Crystal	Symmetry	Case	Theory	Result
In₂S₅Si	P2₁	-	r2SCAN+rVV10	density 3.63 g/cm³; energy above competing phases 45 meV/atom; cohesive energy 3.91 eV/atom
B₇CrY₃	Cmcm	-	DFT-r2SCAN	log moment slope with log volume 1.26; hydrostatic bulk modulus 165 GPa
Fr₅IrO₆	C2/m	-	DFT-r2SCAN	net magnetic moment 0.17 μB/atom
AgCu₂PS₄	I-42m	-	DFT-r2SCAN	highest polar longitudinal frequency 506 cm-1
Ni₃O₆Pt	R3	neutral Pt-on-Ni antisite defect (site 2 of 3), supercell of 40 atoms	DFT-r2SCAN	calculated gap between filled and empty levels 0.000 eV
Ni2ScSbO6	R3	-	DFT-r2SCAN	volume 10.8 Å³/atom
K2Zn(H2P2O7)2·2H2O	P-1	Cl on O's site, site 2i at 0.05 0.21 0.77, in the growth that favours it most	r2SCAN with HSE06 band edges	formation energy with Fermi level at valence band top (charge +1) -2.06 eV; formation energy with Fermi level at valence band top (charge -1) 6.21 eV
As₂CaTa	R-3m	-	DFT-r2SCAN	quadrupole coupling size (Ta) 1129 MHz; highest NQR line (Ta) 242 MHz; field gradient Vzz (As) -4.22 ×10²¹ V/m²; field gradient's asymmetry (As) 0.00; quadrupole coupling size (As) 31.7 MHz; highest NQR line (As) 15.9 MHz
caesium pentafluorotellurate(IV)	Pnma	-	DFT-r2SCAN	rms displacement along one axis at 0 K (Cs) 0.053 Å; rms displacement along one axis at 0 K (Te) 0.045 Å; rms displacement along one axis at 0 K (F) 0.079 Å
AlIn₃P₄	P-43m	-	DFT-r2SCAN	isochoric specific heat at 298 K 0.356 J/(g K)
SnMoS4	R3m	-	r2SCAN+rVV10	formation energy -0.57 eV/atom
CoGe₂Yb	Cmcm	-	DFT-r2SCAN	bulk modulus 100 GPa
AuMgZr	P6₃/mmc	-	DFT-r2SCAN	electrons per atom (filled shells, Zr 4d) 3.5; band centre from the Fermi level (filled shells, Zr 4d) -2.09 eV; electrons per atom (filled shells, Au 5d) 9.5; band centre from the Fermi level (filled shells, Au 5d) -5.37 eV
Hf2TiS2Se4	P3m1	-3% biaxial strain in the (0001) plane	r2SCAN+rVV10	density of states within about 0.2 eV of the Fermi level 0.122 states/eV per atom
Ga₂Pd₂Y	I4/mmm	-	DFT-r2SCAN	width of hyperbolic range 0.00 eV; mean interband ε2 from 800 to 2500 nm 33
Hf₂ScZn₃	P4/mmm	-	DFT-r2SCAN	states at Fermi level with spin-orbit coupling 0.63 per eV per atom; cohesive energy with spin-orbit coupling 3.70 eV/atom